At the r2SCAN+rVV10 level, CsRbK2Pt2 [P-3m1, No. 164] shows a unit cell volume (6 atoms) of 187.7 Å³ and a volume per atom of 31.29 Å³.

According to HSE06, Li3TaSe4 [I-42m, No. 121] has a unit cell volume (Z = 2) of 402.8 Å³ and a volume per atom of 25.17 Å³.

At the LDA level, YP [Fm-3m] shows a unit cell volume (Z = 4) of 171.3 Å³.

At the r2SCAN level, Zr8Pt2AgAu [I4/mmm, No. 139] shows a unit cell volume (Z = 2) of 494.7 Å³.

According to r2SCAN, Co25Ni4 [I-43m, No. 217] has a unit cell volume (58 atoms) of 629.3 Å³.

At the r2SCAN level, Al2Si [Imma, No. 74] shows a unit cell volume of 1256 Å³ and a number of formula units Z of 24.

At the PBE level, Ba3Sc4O9 [R-3] shows a unit cell volume (hexagonal axes, 48 atoms) of 704.6 Å³.

At the r2SCAN level, ScFeAl [Cmcm, No. 63] shows a unit cell volume of 388.6 Å³ and a number of formula units Z of 8.

At the PET-OMAD-S (machine-learned potential) level, Sr3Li [Fm-3m, No. 225] shows a unit cell volume (16 atoms) of 718.1 Å³.

At the r2SCAN+rVV10 level, Cs4UNp3Se8 [R-3m, No. 166] shows a unit cell volume (hexagonal axes) of 1626 Å³ and a number of atoms in the cell of 48.

According to r2SCAN+rVV10, Rb2Nd2ZrSe6 [C2/m, No. 12] has a unit cell volume (Z = 2) of 721.8 Å³ and a volume per atom of 32.81 Å³.

At the PBE level, Ca4Cd3Bi [P4/mmm, No. 123] shows a unit cell volume (8 atoms) of 234.0 Å³.

At the r2SCAN level, MgAl2 [I41/amd, No. 141] shows a unit cell volume of 428.2 Å³, a number of formula units Z of 8 and a volume per atom of 17.84 Å³.

At the HSE06 level, Cs2FeSe2 [Ibam, No. 72] shows a unit cell volume (Z = 4) of 726.3 Å³.

According to MACE-MPA-0 (machine-learned potential), NiB4 [R-3m] has a unit cell volume (hexagonal axes) of 110.3 Å³ and a number of atoms in the cell of 15.

At the PBEsol level, ZrAuGa [P63mc] shows a unit cell volume (6 atoms) of 108.6 Å³ and a volume per atom of 18.10 Å³.

According to PBE, Al4P3As [Amm2, No. 38] has a unit cell volume (16 atoms) of 344.0 Å³ and a volume per atom of 21.50 Å³.

At the PBEsol level, hexagonal rhenium diboride shows a unit cell volume (Z = 2) of 54.19 Å³.

According to r2SCAN, Au8Zn2Tl [C2/m, No. 12] has a unit cell volume of 398.1 Å³ and a number of atoms in the cell of 22.

According to r2SCAN, Ni2Pt3 [Immm, No. 71] has a unit cell volume (Z = 2) of 136.4 Å³.

At the r2SCAN+rVV10 level, AgHg4O4F [C2/c, No. 15] shows a unit cell volume of 625.6 Å³, a number of atoms in the cell of 40 and a volume per atom of 15.64 Å³.

At the BEEF-vdW level, C5H5Br3GaN [P21/c, No. 14] shows a unit cell volume of 1119 Å³, a number of formula units Z of 4 and a volume per atom of 18.66 Å³.

At the HSE06 level, Cr2GaC (chromium gallium carbide) [C2/m, No. 12] (remark: doubtful) shows a unit cell volume of 100.6 Å³ and a number of atoms in the cell of 8.

According to r2SCAN+rVV10, Cd8Zn3PdTe12 [P1, No. 1] has a unit cell volume of 771.8 Å³, a number of atoms in the cell of 24 and a volume per atom of 32.16 Å³.

According to r2SCAN, Bi2TiO5 [Cmcm, No. 63] has a unit cell volume of 506.9 Å³ and a number of formula units Z of 4.

According to HISS, Pd8SiGe3 [I4mm, No. 107] has a unit cell volume of 360.6 Å³ and a number of formula units Z of 2.

According to HISS, Au8Zn2Mg [C2/m, No. 12] has a unit cell volume (Z = 2) of 370.7 Å³.

According to r2SCAN+rVV10, YAl3Se6 [P1] has a unit cell volume of 777.3 Å³ and a number of atoms in the cell of 30.

At the PBEsol level, BiScTeO6 [P212121, No. 19] shows a unit cell volume of 479.2 Å³ and a number of atoms in the cell of 36.

According to r2SCAN, KLaHf2O6 [Fm-3m] has a unit cell volume of 555.1 Å³ and a number of atoms in the cell of 40.

At the HSE06 level, ZnCd3O8 [R-3, No. 148] shows a unit cell volume (hexagonal axes) of 423.7 Å³ and a number of atoms in the cell of 36.

According to r2SCAN, TiV3 [P4/nmm] has a unit cell volume (8 atoms) of 117.8 Å³ and a volume per atom of 14.73 Å³.